First-principles data

Q: What does r2SCAN+U give for MnFeTeO6 in No. 102?
A: The unit cell volume is 196.0 Å³ and the number of atoms in the cell is 18.

Task: estimate the LDA result for GaPbBi2 in No. 225.
Answer: unit cell volume 432.6 Å³ and number of formula units Z 4

Task: estimate the r2SCAN result for MnMoP2 in No. 194 (remark: doubtful).
Answer: unit cell volume (8 atoms) 110.6 Å³

Task: estimate the r2SCAN result for Hg6(B3O6)(BO3) in No. 146.
Answer: unit cell volume (hexagonal axes, 57 atoms) 947.3 Å³